Computed values

crystal, space group, theory, result
InGaAlN3, Cm, PET-OMat-S+D3(BJ) (machine-learned potential), volume of the unit cell 299.3 Å³; number of formula units Z 4
CsYIn2I4Br2, P1, PET-OMat-S (machine-learned potential), volume of the unit cell (Z = 1) 487.0 Å³
CuPSe, C2/c, r²SCANh, volume of the unit cell (24 atoms) 472.6 Å³
Cr, Im-3m, MEAM (force field), volume of the unit cell (2 atoms) 23.91 Å³
Na2PbBr4, Cmmm, PBEsol, volume of the unit cell (14 atoms) 434.0 Å³; volume per atom 31.00 Å³
BaCd2As2, P63/mmc, r²SCAN+rVV10, volume of the unit cell (Z = 2) 272.5 Å³
KPdH2, P4/mmm, r2SCAN, volume of the unit cell (4 atoms) 56.48 Å³; volume per atom 14.12 Å³
AgRh3, Pm-3m, PBEsol, volume of the unit cell 57.13 Å³; number of atoms in the cell 4
TaO2, I41/amd, r2SCAN, volume of the unit cell 141.5 Å³; number of atoms in the cell 12
HfAl, P-6m2, MACE-MPA-0 (machine-learned potential), volume of the unit cell 38.86 Å³; number of formula units Z 1
Ga3P2As, Cc, PBE, volume of the unit cell (Z = 4) 531.5 Å³; volume per atom 22.15 Å³
RbCu2VS4, Ama2, PBE+D3, volume of the unit cell (32 atoms) 699.8 Å³
TaMoB2, C2, HSE06, volume of the unit cell (8 atoms) 85.26 Å³; volume per atom 10.66 Å³
Ta2O5, C2/m, PBEsol, volume of the unit cell 250.9 Å³; number of atoms in the cell 14
ZrNi2Si5, I4/mmm, SOGGA, volume of the unit cell 212.1 Å³; number of atoms in the cell 16
KMn(CN)3, P21/c, r2SCAN, volume of the unit cell 501.1 Å³; number of formula units Z 4